DD-RSH-CAM with spin-orbit coupling run on YScSe3 (Cmcm, no. 63) finished: calculated excess of the least direct gap over the band gap by DD-RSH-CAM = 0.55 eV
DD-RSH-CAM with spin-orbit coupling run on Zn2HfSnN4 (Pc, no. 7) finished: calculated excess of the least direct gap over the band gap by DD-RSH-CAM = 0.40 eV
DD-RSH-CAM run on pseudocubic Si3P4 (P-43m) finished: calculated excess of the least direct gap over the band gap by DD-RSH-CAM = 0.11 eV
DD-RSH-CAM with spin-orbit coupling run on Ta(AsO3)(TeO3) (P21, no. 4) finished: calculated excess of the least direct gap over the band gap by DD-RSH-CAM = 0.09 eV